Calculated properties

Hf3PdAu2Al3 [#189]
functional: r²SCAN
energy above hull: 0.0 meV/atom
cohesive energy: 5.26 eV/atom
states at Fermi level: 0.27 per eV per atom
unenhanced Sommerfeld coefficient: 5.85 mJ/(mol K²)
density: 11.56 g/cm³
formation energy with spin-orbit coupling: -0.756 eV/atom

Au3Sb2Te2 [#2]
functional: r2SCAN+rVV10
energy above hull: 102 meV/atom
cohesive energy: 3.15 eV/atom
states at Fermi level: 0.29 per eV per atom
unenhanced Sommerfeld coefficient: 4.76 mJ/(mol K²)
density: 9.68 g/cm³
formation energy with spin-orbit coupling: 0.005 eV/atom

Lu3Al5O12 [Ia-3d]
functional: r²SCAN
vibrational entropy (50 K): 16 J/(mol K)
vibrational entropy (100 K): 64 J/(mol K)
vibrational entropy (200 K): 186 J/(mol K)
vibrational entropy (298 K): 308 J/(mol K)
vibrational entropy (600 K): 590 J/(mol K)
vibrational entropy (1000 K): 828 J/(mol K)

TaMo8 [#139]
functional: r²SCAN
energy above hull: 3 meV/atom
cohesive energy: 5.95 eV/atom
states at Fermi level: 0.44 per eV per atom
unenhanced Sommerfeld coefficient: 9.45 mJ/(mol K²)
density: 11.02 g/cm³
formation energy with spin-orbit coupling: -0.063 eV/atom

Sr3Ag2 [#148]
functional: r²SCAN
energy above hull: 0.0 meV/atom
cohesive energy: 2.46 eV/atom
states at Fermi level: 0.65 per eV per atom
unenhanced Sommerfeld coefficient: 7.60 mJ/(mol K²)
density: 4.44 g/cm³

Hf2TaTi3N6 [#155]
functional: PBEsol+DMFT
electronic heat capacity coefficient γ: 10.39 mJ/(mol K²)

Mo2CrMn5B2 [#127]
functional: r²SCAN
energy above hull: 162 meV/atom
cohesive energy: 4.41 eV/atom
states at Fermi level: 0.67 per eV per atom
unenhanced Sommerfeld coefficient: 15.8 mJ/(mol K²)
density: 7.86 g/cm³

Mn3RuPt12 [#123]
functional: r²SCAN
energy above hull: 19 meV/atom
cohesive energy: 5.64 eV/atom
states at Fermi level: 0.72 per eV per atom
unenhanced Sommerfeld coefficient: 27.2 mJ/(mol K²)
density: 17.99 g/cm³
formation energy with spin-orbit coupling: -0.358 eV/atom

LaNiP [P-6m2]
functional: r²SCAN
energy above hull: 19 meV/atom
cohesive energy: 5.25 eV/atom
states at Fermi level: 0.44 per eV per atom
unenhanced Sommerfeld coefficient: 3.12 mJ/(mol K²)
density: 6.60 g/cm³

FeCoAl [#194]
functional: PBEsol+DMFT
electronic heat capacity coefficient γ: 69.51 mJ/(mol K²)

Ac2TlIn [#225]
functional: r²SCAN
energy above hull: 44 meV/atom
cohesive energy: 3.40 eV/atom
states at Fermi level: 0.66 per eV per atom
unenhanced Sommerfeld coefficient: 6.24 mJ/(mol K²)
density: 9.18 g/cm³
formation energy with spin-orbit coupling: -0.543 eV/atom

Hf2V4CN5 [#156]
functional: PBEsol+DMFT
electronic heat capacity coefficient γ: 24.32 mJ/(mol K²)